Computed values

Compound & Symmetry & Method & 400–700 nm absorption cross section per volume of a sphere in water in the small-particle limit [μm²/μm³] & 700–1350 nm absorption cross section per volume of a sphere in water in the small-particle limit [μm²/μm³] \\
\hline
Y3Cu4Ge4 & Immm & r²SCAN & 11 & 5.1 \\
Ba3Pt3Ga8 & Immm & r²SCAN & 16 & 5.4 \\
InZn₂Mg₂ & Cmmm & r²SCAN & 7.2 & 2.1 \\
GaInLa & P3m1 & r²SCAN & 14 & 6.0 \\